crystal; space group; case; functional; result
CrFe2Al; P4/mmm, No. 123; (110) slab, 5.9 Å thin film; PBEsol+DMFT; Sommerfeld coefficient γ 15.140 mJ/(mol K²)
Cu2RhBr6; C2/m, No. 12; -; r2SCAN+U+rVV10; "energy above the convex hull 27 meV per atom; electronic density of states at the Fermi level N(E_F) 0.51 per eV per atom; γ_band 10.71 mJ/(mol K²); density 5.49 g/cm3"
Cs2KAlCl6; Fm-3m; -; GGA-PBEsol; "lowest ω_opt(Γ) (< 0 if imaginary) 15.05 1/cm; coefficient of linear expansion at 300 K averaged over the three principal axes 40.71 ppm/°C; thermodynamic Grüneisen parameter γ_th at 300 K 1.919; Cp (300 K) 253.0 J/(mol K); entropy (298.15 K) 437.0 J/(mol K)"
Pt2PdSn; P4/mmm; -; r²SCAN; "energy above the convex hull 0.0 meV per atom; cohesive energy (E_coh) 5.13 eV atom⁻¹; electronic density of states at the Fermi level N(E_F) 0.20 per eV per atom; γ_band 1.84 mJ/(mol K²); density 15.79 g/cm3; formation energy per atom including spin-orbit coupling -0.417 eV atom⁻¹"
BaHf(BO3)2; R-3c, No. 167; -; r²SCAN; "molar heat capacity at constant volume at 50 K 39 J/(mol K); molar heat capacity at constant volume at 100 K 80 J/(mol K); molar heat capacity at constant volume at 200 K 132 J/(mol K); molar heat capacity at constant volume at 298 K 163 J/(mol K); molar heat capacity at constant volume at 600 K 213 J/(mol K); molar heat capacity at constant volume at 1000 K 234 J/(mol K)"
Ti2MnPt2CuAl2; P-4m2, No. 115; -; r²SCAN; "energy above the convex hull 30 meV per atom; cohesive energy (E_coh) 5.12 eV atom⁻¹; electronic density of states at the Fermi level N(E_F) 0.51 per eV per atom; γ_band 9.60 mJ/(mol K²); density 9.44 g/cm3; formation energy per atom including spin-orbit coupling -0.742 eV atom⁻¹"
Mg6Ag5Al; Immm; -; r²SCAN; "energy above the convex hull 24 meV per atom; cohesive energy (E_coh) 2.52 eV atom⁻¹; electronic density of states at the Fermi level N(E_F) 0.24 per eV per atom; γ_band 6.8 mJ/(mol K²); density 5.43 g/cm3"
Hf3Zr3PdSb2; P-62m; -; PBEsol+DMFT; Sommerfeld coefficient γ 13.671 mJ/(mol K²)
Sr2NiSbO6; C2/m, No. 12; -; r2SCAN+U; "energy above the convex hull 41 meV per atom; electronic density of states at the Fermi level N(E_F) 0.02 per eV per atom; γ_band 0.5 mJ/(mol K²); density 6.15 g/cm3; formation energy per atom including spin-orbit coupling -2.198 eV atom⁻¹"
Ca2Mg3Sn4; Cmce, No. 64; -; r²SCAN; "energy above the convex hull 123 meV per atom; cohesive energy (E_coh) 2.85 eV atom⁻¹; electronic density of states at the Fermi level N(E_F) 0.57 per eV per atom; γ_band 12.06 mJ/(mol K²); density 4.41 g/cm3; formation energy per atom including spin-orbit coupling -0.366 eV atom⁻¹"
Pd3Pt4Au2; P3m1, No. 156; -; r²SCAN; "energy above the convex hull 98 meV per atom; cohesive energy (E_coh) 4.62 eV atom⁻¹; electronic density of states at the Fermi level N(E_F) 1.17 per eV per atom; γ_band 24.75 mJ/(mol K²); density 17.39 g/cm3; formation energy per atom including spin-orbit coupling 0.029 eV atom⁻¹"
CoRuTe4; P2_1/c, No. 14; -; r²SCAN; "energy above the convex hull 37 meV per atom; cohesive energy (E_coh) 3.60 eV atom⁻¹; electronic density of states at the Fermi level N(E_F) 0.32 per eV per atom; γ_band 4.62 mJ/(mol K²); density 8.40 g/cm3; formation energy per atom including spin-orbit coupling -0.236 eV atom⁻¹"